First-principles data

amorphous Nb2O5-WO3-Ta2O5 (molar ratio 26.5:52.9:20.6) by r²SCAN+rVV10 (remark: a learned potential made the glass; the cells have voids) => harmonic heat capacity (500 K) 0.415 J/(g K), harmonic heat capacity (600 K) 0.431 J/(g K)